First-principles data

Al2NiTi [P4/mmm] was studied in r2SCAN meta-GGA, where its bulk modulus equals 144 GPa.